Calculated properties

At the DFT-HSE06 level, triclinic tellurium dioxide (P-1) shows a calculated band gap Eg of 3.81 eV. Measurements on TeO2 (α, P41212) find an optical gap of 3.75 eV.
According to DFT-r2SCAN, tetragonal SrYIn₆ (P4/mmm) has a σ_abs/V for a small spherical nanoparticle in water at λ = 400–700 nm of 14 μm²/μm³ and a σ_abs/V for a small spherical nanoparticle in water at λ = 700–1350 nm of 2.6 μm²/μm³.
At the DFT-HSE06 level, BaSrAsH (P63mc) shows a calculated band gap Eg of 2.46 eV.
At the DFT-r2SCAN level, the (10-10) surface of Hf2S (P-3m1) (ending in half a plane of S over Hf) shows a surface energy of 1.88 J m-2.